Computed values

When Mg2TeSe (R3m) is calculated with r2SCAN+rVV10, the heat capacity at constant volume (50 K) is 32.8 J/(mol K), the heat capacity at constant volume (100 K) is 60.4 J/(mol K), the heat capacity at constant volume (200 K) is 85.2 J/(mol K), the heat capacity at constant volume (298 K) is 92.8 J/(mol K), the heat capacity at constant volume (600 K) is 98.0 J/(mol K) and the heat capacity at constant volume (1000 K) is 99.2 J/(mol K).
We ran DFT (r2SCAN) on vaesite (NiS2) and found that its heat capacity at constant volume (50 K) is 8.7 J/(mol K), its heat capacity at constant volume (100 K) is 32.1 J/(mol K), its heat capacity at constant volume (200 K) is 57.0 J/(mol K), its heat capacity at constant volume (298 K) is 65.7 J/(mol K), its heat capacity at constant volume (600 K) is 72.3 J/(mol K) and its heat capacity at constant volume (1000 K) is 73.8 J/(mol K). In experiments on it, the heat capacity is 70.6 J/(mol K) (298 K).
When type-II clathrate Si (Fd-3m) is calculated with DFT (r2SCAN), the heat capacity at constant volume (50 K) is 2.2 J/(mol K), the heat capacity at constant volume (100 K) is 7.5 J/(mol K), the heat capacity at constant volume (200 K) is 15.9 J/(mol K), the heat capacity at constant volume (298 K) is 19.9 J/(mol K), the heat capacity at constant volume (600 K) is 23.5 J/(mol K) and the heat capacity at constant volume (1000 K) is 24.4 J/(mol K). Experimentally, Si (diamond, Fd-3m) has a heat capacity of 20 J/(mol K) (300 K).
We ran r2SCAN+rVV10 on BaPdSe2 (Cmcm) and found that its heat capacity at constant volume (50 K) is 45.6 J/(mol K), its heat capacity at constant volume (100 K) is 76.0 J/(mol K), its heat capacity at constant volume (200 K) is 92.4 J/(mol K), its heat capacity at constant volume (298 K) is 96.4 J/(mol K), its heat capacity at constant volume (600 K) is 98.8 J/(mol K) and its heat capacity at constant volume (1000 K) is 99.6 J/(mol K).
We ran r2SCAN+rVV10 on triclinic V2CuF12 (No. 2) and found that its heat capacity at constant volume (50 K) is 64 J/(mol K), its heat capacity at constant volume (100 K) is 146 J/(mol K), its heat capacity at constant volume (200 K) is 246 J/(mol K), its heat capacity at constant volume (298 K) is 296 J/(mol K), its heat capacity at constant volume (600 K) is 350 J/(mol K) and its heat capacity at constant volume (1000 K) is 364 J/(mol K).
We ran r2SCAN+rVV10 on orthorhombic Ba2OTe (No. 63) and found that its heat capacity at constant volume (50 K) is 49.2 J/(mol K), its heat capacity at constant volume (100 K) is 73.6 J/(mol K), its heat capacity at constant volume (200 K) is 90.0 J/(mol K), its heat capacity at constant volume (298 K) is 95.2 J/(mol K), its heat capacity at constant volume (600 K) is 98.4 J/(mol K) and its heat capacity at constant volume (1000 K) is 99.2 J/(mol K).
We ran DFT (r2SCAN) on tetragonal Mn5B3 (No. 140) and found that its heat capacity at constant volume (50 K) is 9.6 J/(mol K), its heat capacity at constant volume (100 K) is 51.2 J/(mol K), its heat capacity at constant volume (200 K) is 118.4 J/(mol K), its heat capacity at constant volume (298 K) is 152.0 J/(mol K), its heat capacity at constant volume (600 K) is 184.8 J/(mol K) and its heat capacity at constant volume (1000 K) is 194.4 J/(mol K).
We ran r2SCAN+rVV10 on Ba2Bi2O2Se3 (C2/m) and found that its heat capacity at constant volume (50 K) is 98.1 J/(mol K), its heat capacity at constant volume (100 K) is 156.6 J/(mol K), its heat capacity at constant volume (200 K) is 196.2 J/(mol K), its heat capacity at constant volume (298 K) is 209.7 J/(mol K), its heat capacity at constant volume (600 K) is 220.5 J/(mol K) and its heat capacity at constant volume (1000 K) is 223.2 J/(mol K).
When Sr5Ag2O8 (I4/mmm) is calculated with DFT (r2SCAN), the heat capacity at constant volume (50 K) is 69 J/(mol K), the heat capacity at constant volume (100 K) is 164 J/(mol K), the heat capacity at constant volume (200 K) is 272 J/(mol K), the heat capacity at constant volume (298 K) is 318 J/(mol K), the heat capacity at constant volume (600 K) is 358 J/(mol K) and the heat capacity at constant volume (1000 K) is 368 J/(mol K).
When SnGeO3 (C2/c) is calculated with DFT (r2SCAN), the heat capacity at constant volume (50 K) is 22.5 J/(mol K), the heat capacity at constant volume (100 K) is 51.0 J/(mol K), the heat capacity at constant volume (200 K) is 82.0 J/(mol K), the heat capacity at constant volume (298 K) is 97.5 J/(mol K), the heat capacity at constant volume (600 K) is 115.5 J/(mol K) and the heat capacity at constant volume (1000 K) is 121.0 J/(mol K).
When monoclinic FePO4·H2O (No. 15) is calculated with r2SCAN+U, the heat capacity at constant volume (50 K) is 14.4 J/(mol K), the heat capacity at constant volume (100 K) is 45.9 J/(mol K), the heat capacity at constant volume (200 K) is 94.5 J/(mol K), the heat capacity at constant volume (298 K) is 124.2 J/(mol K), the heat capacity at constant volume (600 K) is 172.8 J/(mol K) and the heat capacity at constant volume (1000 K) is 197.1 J/(mol K).
When orthorhombic AuCs3Ge4 (No. 59) is calculated with DFT (r2SCAN), the heat capacity at constant volume (50 K) is 119.2 J/(mol K), the heat capacity at constant volume (100 K) is 164.0 J/(mol K), the heat capacity at constant volume (200 K) is 188.0 J/(mol K), the heat capacity at constant volume (298 K) is 194.4 J/(mol K), the heat capacity at constant volume (600 K) is 198.4 J/(mol K) and the heat capacity at constant volume (1000 K) is 199.2 J/(mol K).